Calculated properties

ordered Hg0.5Zn0.5Te [#31] was studied in r2SCAN+rVV10, where its rms displacement at 298 K (Te, a) equals 0.143 Å, its rms displacement at 298 K (Te, b) equals 0.144 Å and its rms displacement at 298 K (Te, c) equals 0.142 Å. Within r²SCAN, alpha-cristobalite beryllium fluoride [#92] is found to have a rms displacement at 298 K (Be, c) of 0.123 Å, a rms displacement at 298 K (Be, perpendicular to c) of 0.119 Å, a rms displacement at 298 K (F, c) of 0.149 Å and a rms displacement at 298 K (F, perpendicular to c) of 0.161 Å. NaErO2 [C2/c] was studied in r²SCAN, where its rms displacement at 298 K (Na, a) equals 0.085 Å, its rms displacement at 298 K (Na, b) equals 0.088 Å, its rms displacement at 298 K (Na, c) equals 0.130 Å, its rms displacement at 298 K (Er, a) equals 0.064 Å, its rms displacement at 298 K (Er, b) equals 0.060 Å and its rms displacement at 298 K (Er, c) equals 0.060 Å. CoTaTe2 [#156] was studied in r2SCAN+rVV10, where its rms displacement at 298 K (Co, c) equals 0.085 Å, its rms displacement at 298 K (Co, perpendicular to c) equals 0.071 Å, its rms displacement at 298 K (Ta, c) equals 0.088 Å, its rms displacement at 298 K (Ta, perpendicular to c) equals 0.066 Å, its rms displacement at 298 K (Te, c) equals 0.085 Å and its rms displacement at 298 K (Te, perpendicular to c) equals 0.081 Å. AgVP2S6 [#13] was studied in r2SCAN+rVV10, where its rms displacement at 298 K (Ag, a) equals 0.240 Å, its rms displacement at 298 K (Ag, b) equals 0.167 Å, its rms displacement at 298 K (Ag, c) equals 0.241 Å, its rms displacement at 298 K (V, a) equals 0.121 Å, its rms displacement at 298 K (V, b) equals 0.107 Å and its rms displacement at 298 K (V, c) equals 0.090 Å. Within r²SCAN, LiBa2ReN4 [#11] is found to have a rms displacement at 298 K (Li, a) of 0.122 Å, a rms displacement at 298 K (Li, b) of 0.094 Å, a rms displacement at 298 K (Li, c) of 0.147 Å, a rms displacement at 298 K (Ba, a) of 0.090 Å, a rms displacement at 298 K (Ba, b) of 0.098 Å and a rms displacement at 298 K (Ba, c) of 0.088 Å. CrZrTaO6 [#102] was studied in r2SCAN+U, where its rms displacement at 298 K (Cr, c) equals 0.051 Å, its rms displacement at 298 K (Cr, perpendicular to c) equals 0.058 Å, its rms displacement at 298 K (Zr, c) equals 0.057 Å, its rms displacement at 298 K (Zr, perpendicular to c) equals 0.076 Å, its rms displacement at 298 K (Ta, c) equals 0.053 Å and its rms displacement at 298 K (Ta, perpendicular to c) equals 0.064 Å. Ca2SiS4 [Pnma] was studied in r²SCAN, where its rms displacement at 298 K (Ca, a) equals 0.121 Å, its rms displacement at 298 K (Ca, b) equals 0.112 Å, its rms displacement at 298 K (Ca, c) equals 0.111 Å, its rms displacement at 298 K (Si, a) equals 0.100 Å, its rms displacement at 298 K (Si, b) equals 0.098 Å and its rms displacement at 298 K (Si, c) equals 0.084 Å. Y2Cu(SO4)2(TeO3)2 [#2] was studied in r²SCAN, where its rms displacement at 298 K (Y, a) equals 0.079 Å, its rms displacement at 298 K (Y, b) equals 0.077 Å, its rms displacement at 298 K (Y, c) equals 0.082 Å, its rms displacement at 298 K (Cu, a) equals 0.073 Å, its rms displacement at 298 K (Cu, b) equals 0.097 Å and its rms displacement at 298 K (Cu, c) equals 0.091 Å. Within r²SCAN, Nd2WO6 (neodymium oxytungstate) [#19] is found to have a rms displacement at 298 K (Nd, a) of 0.072 Å, a rms displacement at 298 K (Nd, b) of 0.071 Å, a rms displacement at 298 K (Nd, c) of 0.070 Å, a rms displacement at 298 K (W, a) of 0.062 Å, a rms displacement at 298 K (W, b) of 0.064 Å and a rms displacement at 298 K (W, c) of 0.063 Å. Within r²SCAN, Sr2WN3 [#2] is found to have a rms displacement at 298 K (Sr, a) of 0.099 Å, a rms displacement at 298 K (Sr, b) of 0.084 Å, a rms displacement at 298 K (Sr, c) of 0.090 Å, a rms displacement at 298 K (W, a) of 0.071 Å, a rms displacement at 298 K (W, b) of 0.066 Å and a rms displacement at 298 K (W, c) of 0.068 Å. Within r2SCAN+U+rVV10, MoCl3 [P-31c] is found to have a rms displacement at 298 K (Mo, c) of 0.121 Å, a rms displacement at 298 K (Mo, perpendicular to c) of 0.108 Å, a rms displacement at 298 K (Cl, c) of 0.136 Å and a rms displacement at 298 K (Cl, perpendicular to c) of 0.130 Å. Within r²SCAN, Si5O(PO4)6 (silicon oxide phosphate) [#148] is found to have a rms displacement at 298 K (Si, c) of 0.062 Å, a rms displacement at 298 K (Si, perpendicular to c) of 0.061 Å, a rms displacement at 298 K (P, c) of 0.058 Å, a rms displacement at 298 K (P, perpendicular to c) of 0.058 Å, a rms displacement at 298 K (O, c) of 0.082 Å and a rms displacement at 298 K (O, perpendicular to c) of 0.082 Å. Within r²SCAN, DyZnPO [#166] is found to have a rms displacement at 298 K (Dy, c) of 0.067 Å, a rms displacement at 298 K (Dy, perpendicular to c) of 0.067 Å, a rms displacement at 298 K (Zn, c) of 0.100 Å, a rms displacement at 298 K (Zn, perpendicular to c) of 0.087 Å, a rms displacement at 298 K (P, c) of 0.076 Å and a rms displacement at 298 K (P, perpendicular to c) of 0.076 Å. Within r²SCAN, MgP2 [#96] is found to have a rms displacement at 298 K (Mg, c) of 0.109 Å, a rms displacement at 298 K (Mg, perpendicular to c) of 0.111 Å, a rms displacement at 298 K (P, c) of 0.104 Å and a rms displacement at 298 K (P, perpendicular to c) of 0.101 Å. MnCr2Se6 [#12] was studied in r2SCAN+rVV10, where its rms displacement at 298 K (Se, a) equals 0.097 Å, its rms displacement at 298 K (Se, b) equals 0.091 Å and its rms displacement at 298 K (Se, c) equals 0.101 Å.